DFT results

Compound, Space group, Functional, Result
Pt9Mg2Y, R-3m, r2SCAN meta-GGA, Y 4d electron count per atom (filled states) 1.9; occupied Y 4d band center relative to the Fermi level -3.25 eV; Pt 5d electron count per atom (filled states) 9.0; occupied Pt 5d band center relative to the Fermi level -3.49 eV
NiTi4Hf, P4/mmm, r2SCAN meta-GGA, Hf 5d electron count per atom (filled states) 3.3; occupied Hf 5d band center relative to the Fermi level -1.53 eV; Ti 3d electron count per atom (filled states) 2.9; occupied Ti 3d band center relative to the Fermi level -1.43 eV; Ni 3d electron count per atom (filled states) 8.8; occupied Ni 3d band center relative to the Fermi level -2.55 eV
RhPd12Ag3, P4/mmm, r2SCAN meta-GGA, Rh 4d electron count per atom (filled states) 8.1; occupied Rh 4d band center relative to the Fermi level -2.50 eV; Pd 4d electron count per atom (filled states) 9.3; occupied Pd 4d band center relative to the Fermi level -2.42 eV; Ag 4d electron count per atom (filled states) 9.8; occupied Ag 4d band center relative to the Fermi level -4.24 eV
TiRhMnSe4, Cm, r2SCAN meta-GGA, Mn 3d electron count per atom (filled states) 5.4; occupied Mn 3d band center relative to the Fermi level -3.65 eV; Rh 4d electron count per atom (filled states) 8.0; occupied Rh 4d band center relative to the Fermi level -3.13 eV; Ti 3d electron count per atom (filled states) 2.8; occupied Ti 3d band center relative to the Fermi level -3.07 eV
RhSr2O4, I4/mmm, r2SCAN meta-GGA, Rh 4d electron count per atom (filled states) 6.9; occupied Rh 4d band center relative to the Fermi level -3.86 eV; O 2p electron count per atom (filled states) 5.1; occupied O 2p band center relative to the Fermi level -3.14 eV
VAuSrTe3, P2_1/m, r²SCAN+rVV10, Te 5p electron count per atom (filled states) 4.8; occupied Te 5p band center relative to the Fermi level -2.71 eV
Al2NiHf3N, Fd-3m, r2SCAN meta-GGA, Hf 5d electron count per atom (filled states) 2.9; occupied Hf 5d band center relative to the Fermi level -2.57 eV; Ni 3d electron count per atom (filled states) 8.8; occupied Ni 3d band center relative to the Fermi level -2.30 eV; Al 3p electron count per atom (filled states) 2.5; occupied Al 3p band center relative to the Fermi level -3.22 eV
SiTe3, Pnma, r²SCAN+rVV10, Si 3p electron count per atom (filled states) 2.5; Te 5s electron count per atom (filled states) 1.8; occupied Te 5s band center relative to the Fermi level -11.26 eV; Te 5p electron count per atom (filled states) 4.1; occupied Te 5p band center relative to the Fermi level -2.85 eV
Al2ZnPd9, P4/mmm, r2SCAN meta-GGA, Pd 4d electron count per atom (filled states) 9.3; occupied Pd 4d band center relative to the Fermi level -2.77 eV; Zn 3d electron count per atom (filled states) 10; occupied Zn 3d band center relative to the Fermi level -6.94 eV; Al 3p electron count per atom (filled states) 1.9; occupied Al 3p band center relative to the Fermi level -3.90 eV
La2GaBi4, P-4m2, r²SCAN+rVV10, La 5d electron count per atom (filled states) 2.1; La 4f electron count per atom (filled states) 0.2; occupied La 4f band center relative to the Fermi level -1.44 eV; Ga 4s electron count per atom (filled states) 1.2; occupied Ga 4s band center relative to the Fermi level -6.96 eV; Ga 4p electron count per atom (filled states) 2.0
GaPd4Mn3, I4/mmm, r2SCAN meta-GGA, Ga 4p electron count per atom (filled states) 2.5; occupied Ga 4p band center relative to the Fermi level -3.83 eV
Ir2RuNb3, Cmmm, r2SCAN meta-GGA, Nb 4d electron count per atom (filled states) 4.1; occupied Nb 4d band center relative to the Fermi level -2.71 eV; Ru 4d electron count per atom (filled states) 7.3; occupied Ru 4d band center relative to the Fermi level -2.52 eV; Ir 5d electron count per atom (filled states) 7.9; occupied Ir 5d band center relative to the Fermi level -3.28 eV
formic acid (CH2O2), Pna2_1, r²SCAN+rVV10, C 2p electron count per atom (filled states) 2.0; centre of gravity of the occupied C 2p states with respect to the top of the valence band -5.47 eV; H 1s electron count per atom (filled states) 0.6; centre of gravity of the occupied H 1s states with respect to the top of the valence band -6.17 eV; O 2p electron count per atom (filled states) 4.7; centre of gravity of the occupied O 2p states with respect to the top of the valence band -3.20 eV
Zr2HfN, Cmc2_1, r2SCAN meta-GGA, Hf 5d electron count per atom (filled states) 2.7; occupied Hf 5d band center relative to the Fermi level -1.85 eV; Zr 4d electron count per atom (filled states) 2.9; occupied Zr 4d band center relative to the Fermi level -1.60 eV; N 2p electron count per atom (filled states) 4.1; occupied N 2p band center relative to the Fermi level -4.89 eV
α-V2Mn2O7, -, r²SCAN+U, Mn 3d electron count per atom (filled states) 5.1; centre of gravity of the occupied Mn 3d states with respect to the top of the valence band -2.76 eV; V 3d electron count per atom (filled states) 2.9; centre of gravity of the occupied V 3d states with respect to the top of the valence band -4.82 eV; O 2p electron count per atom (filled states) 4.9; centre of gravity of the occupied O 2p states with respect to the top of the valence band -4.01 eV
C30H26MnN4O4S2, P-1, r²SCAN+rVV10, C 2p electron count per atom (filled states) 2.6; centre of gravity of the occupied C 2p states with respect to the top of the valence band -6.06 eV; O 2p electron count per atom (filled states) 4.4; centre of gravity of the occupied O 2p states with respect to the top of the valence band -5.67 eV; S 3p electron count per atom (filled states) 4.3; centre of gravity of the occupied S 3p states with respect to the top of the valence band -2.84 eV
Y2CeLi3Te6, C2/m, r²SCAN+rVV10, Ce 5d electron count per atom (filled states) 1.9; Ce 4f electron count per atom (filled states) 1.3; centre of gravity of the occupied Ce 4f states with respect to the top of the valence band -0.16 eV; Y 4d electron count per atom (filled states) 1.8; Te 5s electron count per atom (filled states) 1.7; centre of gravity of the occupied Te 5s states with respect to the top of the valence band -10.84 eV
FeSO3·3H2O, P21/c, r²SCAN+U+rVV10, O 2p electron count per atom (filled states) 5.0; centre of gravity of the occupied O 2p states with respect to the top of the valence band -5.26 eV
Cs8SI3Cl3, R-3m, r²SCAN+rVV10, Cl 3p electron count per atom (filled states) 5.8; centre of gravity of the occupied Cl 3p states with respect to the top of the valence band -2.91 eV
C19H13ClN2, P-1, r²SCAN+rVV10, C 2p electron count per atom (filled states) 2.8; centre of gravity of the occupied C 2p states with respect to the top of the valence band -5.19 eV; H 1s electron count per atom (filled states) 0.7; centre of gravity of the occupied H 1s states with respect to the top of the valence band -6.11 eV; N 2p electron count per atom (filled states) 3.4; centre of gravity of the occupied N 2p states with respect to the top of the valence band -4.76 eV
Bi3SiO7, P6_3, r2SCAN meta-GGA, Bi 6s electron count per atom (filled states) 1.7; occupied Bi 6s band center relative to the Fermi level -8.12 eV; Bi 6p electron count per atom (filled states) 1.3; occupied Bi 6p band center relative to the Fermi level -3.82 eV; Si 3p electron count per atom (filled states) 0.9; occupied Si 3p band center relative to the Fermi level -4.48 eV
ThLa3N4, Cmmm, r2SCAN meta-GGA, Th 5f electron count per atom (filled states) 0.5; occupied Th 5f band center relative to the Fermi level -2.39 eV; N 2p electron count per atom (filled states) 4.0; occupied N 2p band center relative to the Fermi level -2.63 eV
C8H12O4, P-1, r²SCAN+rVV10, C 2p electron count per atom (filled states) 2.7; centre of gravity of the occupied C 2p states with respect to the top of the valence band -4.48 eV; H 1s electron count per atom (filled states) 0.6; centre of gravity of the occupied H 1s states with respect to the top of the valence band -4.78 eV; O 2p electron count per atom (filled states) 4.6; centre of gravity of the occupied O 2p states with respect to the top of the valence band -3.59 eV
Ag2H3F6, C2/c, r2SCAN meta-GGA, Ag 4d electron count per atom (filled states) 9.6; centre of gravity of the occupied Ag 4d states with respect to the top of the valence band -1.72 eV; H 1s electron count per atom (filled states) 0.3; centre of gravity of the occupied H 1s states with respect to the top of the valence band -7.73 eV; F 2p electron count per atom (filled states) 5.6; centre of gravity of the occupied F 2p states with respect to the top of the valence band -4.08 eV
Zn2AgSrGe, Imm2, r2SCAN meta-GGA, Ge 4p electron count per atom (filled states) 4.0; occupied Ge 4p band center relative to the Fermi level -2.40 eV
W4TiSi10, I4/mmm, r2SCAN meta-GGA, Ti 3d electron count per atom (filled states) 3.2; occupied Ti 3d band center relative to the Fermi level -1.80 eV; W 5d electron count per atom (filled states) 5.4; occupied W 5d band center relative to the Fermi level -3.23 eV; Si 3p electron count per atom (filled states) 2.7; occupied Si 3p band center relative to the Fermi level -4.76 eV
GaTc2Pa, P4/mmm, r2SCAN meta-GGA, Ga 4s electron count per atom (filled states) 1.0; occupied Ga 4s band center relative to the Fermi level -7.07 eV; Ga 4p electron count per atom (filled states) 2.0; occupied Ga 4p band center relative to the Fermi level -2.94 eV
CaCe2S2F4, I4/mmm, r2SCAN meta-GGA, Ce 5d electron count per atom (filled states) 1.2; centre of gravity of the occupied Ce 5d states with respect to the top of the valence band -4.35 eV; Ce 4f electron count per atom (filled states) 1.2; centre of gravity of the occupied Ce 4f states with respect to the top of the valence band -0.44 eV; S 3p electron count per atom (filled states) 4.6; centre of gravity of the occupied S 3p states with respect to the top of the valence band -3.06 eV
TbAg(C2O4)(SO4)·H2O, C2/m, r²SCAN+rVV10, Ag 4d electron count per atom (filled states) 9.9; centre of gravity of the occupied Ag 4d states with respect to the top of the valence band -1.29 eV; Tb 5d electron count per atom (filled states) 1.2; centre of gravity of the occupied Tb 5d states with respect to the top of the valence band -4.98 eV; H 1s electron count per atom (filled states) 0.3; centre of gravity of the occupied H 1s states with respect to the top of the valence band -7.84 eV
PdCoZr2, C2/m, r2SCAN meta-GGA, Zr 4d electron count per atom (filled states) 3.0; occupied Zr 4d band center relative to the Fermi level -2.20 eV; Co 3d electron count per atom (filled states) 7.8; occupied Co 3d band center relative to the Fermi level -2.07 eV; Pd 4d electron count per atom (filled states) 9.2; occupied Pd 4d band center relative to the Fermi level -3.75 eV
C16H11N3O2, P-1, r²SCAN+rVV10, N 2p electron count per atom (filled states) 3.1; centre of gravity of the occupied N 2p states with respect to the top of the valence band -4.83 eV
AlMgCu2S4, I-42m, r2SCAN meta-GGA, Cu 3d electron count per atom (filled states) 9.6; occupied Cu 3d band center relative to the Fermi level -1.94 eV; Al 3p electron count per atom (filled states) 1.6; S 3p electron count per atom (filled states) 5.0; occupied S 3p band center relative to the Fermi level -3.29 eV